Simulation summary

According to HSE06, monoclinic PbIn₁₆Se₇S₁₆ (No. 5) has a calculated band-gap energy (incl. SOC) of 1.78 eV, a theoretical density of 4.09 g cm⁻³ and an energy relative to competing phases of 54 meV per atom. According to r²SCAN, Ca3Au3Zn2 (Cmcm) has a density of states at the Fermi level of 0.44 per eV per atom. At the r2SCAN+rVV10 shifted to the HSE06 gap level, monoclinic C₁₁H₂₁N₂O₅P (No. 4) shows a refractive index n (λ → ∞) of 1.61, a high-frequency dielectric constant ε_∞ of 2.59, a refractive index at a wavelength of 589 nm of 1.63, a birefringence Δn at long wavelengths of 0.079, a birefringence (λ = 589 nm) of 0.088 and an Abbe no. of 47. According to r²SCAN, Ca2Pt3Sb (R-3m) has a PDOS(E_F) of calcium 3d orbitals per eV per atom of Ca of 0.24, a PDOS(E_F) of platinum 5d orbitals per eV per atom of Pt of 0.21, a PDOS(E_F) of antimony 5s orbitals per eV per atom of Sb of 0.052 and a PDOS(E_F) of antimony 5p orbitals per eV per atom of Sb of 0.26. According to HSE06, rhombohedral Sr₆Ni₅O₁₅(101̄1) surface (No. 155) (top layer SrO, then Ni, from the bulk band edges) has a CBM depth below vacuum of 2.73 eV. At the r2SCAN with spin–orbit coupling level, monoclinic SnP₂O₇ (tin(IV) pyrophosphate) (No. 14) shows a spin splitting of the valence band of 0.00 meV, a valence-band spin-splitting strength α_v of 0.00 eV Å, a CB spin splitting of 0.00 meV and a spin-splitting parameter α of the conduction band of 0.00 eV Å. According to r2SCANh, Ca8Ta11SbO38 (P2) has a calculated bandgap of 4.35 eV. According to r²SCAN, Th2RhP (Cmcm) has a bulk modulus K of 111 GPa. At the r²SCAN level, rhombohedral NaTiSe₂ (No. 166) shows a magnetic moment per atom of 0.00 μ_B/atom. At the r²SCAN level, monoclinic Pb₂HgSn₃Se₆ (No. 12) (-1% [010] uniaxial strain) shows a maximum first-shell Sn–neighbour separation r_max of 3.482 Å and a mean ε_trans of 0.289 %. At the r2SCAN and HSE06 level, hexagonal SrRu₂O₆ (No. 193) shows a high-frequency dielectric constant ε_∞ of 6.31, a phonon contribution to the static permittivity of 11.1, an index of refraction (n) of 2.51, a refractive index anisotropy (Δn) of 0.958, a reflectance R (hν < E_g) of 0.185 and a high-frequency polarizability α_∞ of 19.0 Å³ per formula unit. According to r2SCAN+rVV10, monoclinic KCuAu₂S₂ (No. 12) has an electron effective mass for density of states calculations of 0.51 m_0, a conduction-band effective DOS at 300 K of 9.2e+18 cm^-3, a gap to the next-higher conduction band of 1.14 eV, a hole effective mass of 0.53 m_0, a DOS effective mass m*_DOS (holes) of 0.54 m_0 and a 300 K effective density of valence-band states N_V of 1e+19 cm^-3. At the r2SCAN+U level, rhombohedral YFeF₆ (No. 148) shows a formation energy relative to the convex hull of 57 meV per atom and a theoretical density of 3.39 g cm⁻³. According to r²SCAN, FrNbO3 (P-1) has a nearest-neighbour Nb–O distance of 1.79 Å and a nearest-neighbour Fr–O distance of 3.00 Å. According to r²SCAN, Sc6C2Se3S (C2/m) has a reflectivity (450 nm) of 34 %, a reflectivity (550 nm) of 35 %, a reflectivity (633 nm) of 29 % and a reflectivity (650 nm) of 28 %. According to r2SCAN with HSE06's shift, melt-quenched amorphous Al₀.₄₃Sc₀.₂₉Hf₀.₂₈O₁.₆₄ (remark: a learned potential made the glass) has a calculated Tauc bandgap E_g of 5.708 eV and a refractive index (633 nm) of 1.942.